Within r²SCAN+rVV10, tetragonal Na3SbS4 is found to have a unit-cell volume of 363.2 Å³ and a number of formula units Z of 2.